| compound | space group | system | functional | remark | result |
|---|---|---|---|---|---|
| monoclinic C8H14K2O12 | P2_1/c | - | r2SCAN+rVV10 | - | mean K Bader volume 20.0 Å3; mean H Bader volume 3.0 Å3; mean C Bader volume 6.1 Å3; mean O Bader volume 17.5 Å3 |
| WMoS4 | Amm2 | - | r2SCAN+SOC | The undoped crystal's own electrons and holes change the coefficient by 10 μV/K or more up to 10¹⁸ per cm³ at 900 K, and the second set's often at heavier doping and lower temperature too. Those values hang on the gap, and on giving electrons and holes the same relaxation time. r2SCAN usually makes a gap too narrow. HSE06 gives these bands a gap of 1.49 eV | S (undoped, 600 K) -83 μV/K; S (undoped, 900 K) -36 μV/K |
| orthorhombic Ba2SrTe3 (barium strontium telluride) | Immm | - | hybrid DFT (HSE06) | - | high-frequency dielectric constant 5.28; refraction index 2.30; Δn 0.003; normal-incidence reflectance below the band gap 0.155; electronic polarizability α_e 34.6 Å³ per formula unit |
| CuPd(110) on YF3(010) (β-YF3 structure) | - | - | r2SCAN+rVV10 with HSE06 band edges | - | n-type SBH 4.15 eV |
| trigonal Rb3Sb2Br9 | P-3m1 | mobile holes (h⁺) | HSE06+SOC | - | maximum S²σ/τ at 300 K 6.8 ×10¹⁰ W/(m K² s); maximum S²σ/τ at 600 K 14 ×10¹⁰ W/(m K² s); maximum S²σ/τ at 900 K 20 ×10¹⁰ W/(m K² s) |
| monoclinic Mn3O2F4 | P2_1/c | - | hybrid DFT (HSE06) | - | theoretical minimum direct energy gap 0.70 eV |
| rhombohedral Li4RuH6 (lithium ruthenium hydride) | R-3c | neutral Li vacancy defect (6-fold site), 44 atoms per supercell | DD-RSH-CAM | doubtful | theoretical largest energy gap near the Fermi level 2.439 eV |
| tetragonal AgAlSiSe4 | I-4 | N substitutional on Se, in the growth limit that most favours this defect | r2SCAN+rVV10 with HSE06 band edges | further charges may be stable | formation energy with the Fermi level at midgap 1.74 eV |